Calculated properties

Within SevenNet-0 (machine-learned potential), NiFeSi8 [Cmmm] is found to have a lowest Γ-point phonon frequency excluding acoustic modes (imaginary reported as negative) of -31.39 cm-1.